Simulation summary

| crystal | symmetry | case | theory | remark | result |
|---|---|---|---|---|---|
| Hf4AlC2Sb | P-6m2, #187 | - | r2SCAN | - | interband ε2 (0.5 eV) 54; interband ε2 (0.75 eV) 51; interband ε2 (1 eV) 33; interband ε2 (1.25 eV) 25; interband ε2 (1.5 eV) 23; interband ε2 (2 eV) 15 |
| Sr2Cu2CoO2S2 | I4/mmm, #139 | - | r2SCAN | - | vibrational free energy (50 K) 37 meV/atom; vibrational free energy (100 K) 33 meV/atom; vibrational free energy (200 K) 15 meV/atom; vibrational free energy (298 K) -14 meV/atom; vibrational free energy (600 K) -142 meV/atom; vibrational free energy (1000 K) -371 meV/atom |
| Rh3Ir4 | I4/mmm | - | r2SCAN | - | elastic constant (C11) 645 GPa; elastic constant (C12) 142 GPa; elastic constant (C13) 225 GPa; elastic constant (C33) 541 GPa; elastic constant (C44) 237 GPa; elastic constant (C66) 165 GPa |
| Mn3CoIr4 | P63/mmc | - | r2SCAN | - | shear modulus 120 GPa; Young's modulus 304 GPa |
| C11H16O5 | P-1 | - | HSE06 | - | theoretical least direct gap 5.11 eV; theoretical band gap with spin-orbit coupling 5.09 eV |
| amorphous Si30Ge29Se22S19 | - | - | r2SCAN+rVV10 | a learned potential made the glass | density 3.519 g/cm³; Young's modulus 40.684 GPa; mean coordination 3.160; mean bond length 2.348 Å; formation energy -0.170 eV/atom |
| KTlSn2Br6 | R3, #146 | - | r2SCAN+rVV10 | - | energy above hull 43 meV/atom; cohesive energy 2.97 eV/atom; density 4.51 g/cm³; formation energy with spin-orbit coupling -1.038 eV/atom |
| Be4Te3Se | P-4m2 | at 300 K | r2SCAN | - | frequency below which heat is carried in 100 nm grains (50%) 93 cm-1; frequency below which heat is carried in 100 nm grains (90%) 141 cm-1 |
| SnF4 | I41/a | - | r2SCAN | - | rms displacement along one axis at 0 K (Sn) 0.034 Å; rms displacement along one axis at 0 K (F) 0.058 Å |
| CoAl(110) [Pm-3m]/GaF3(10-14) [R-3c] | - | - | r2SCAN+rVV10 | this method failed a lab check: work of separation | work of separation 1.59 J/m² |
| Ta2W2O11 | R-3m, #166 | - | r2SCAN+rVV10 | - | theoretical least direct gap with spin-orbit coupling 3.21 eV |
| CaTe2 | I4/mcm, #140 | - | HSE06 | - | theoretical band gap 0.6 eV |